First-principles data

Q: What does DFT (r2SCAN) give for NiAs-type ZrTe in P6₃/mmc, hexagonal?
A: The bulk modulus B_0 is 99 GPa.

Q: What does r²SCAN+rVV10 give for Pm3̄m ScRh₃(110) grown on Fm3̄m KF(100), fit 2 (remark: this method failed a lab check: work of separation)?
A: The work of separation W_sep is 0.812 J/m^2.

Task: estimate the r²SCAN+SOC result for the (100) surface of BaSr3Pd in I4mm (9.1 Å film).
Answer: density of electronic states g(E) within roughly 0.2 eV on either side of the Fermi level 0.695 states/eV per atom

Task: estimate the SevenNet-0 (machine-learned potential) result for CoNiRu in P3m1, trigonal.
Answer: bulk modulus B_0 199 GPa